| Crystal | Space group | Theory | net spin moment [μB/atom] |
|---|---|---|---|
| KMoF4 | Immm | GGA-PBE | 0.17 |
| Cs2SrH4 | I4/mmm | r²SCAN | 0.00 |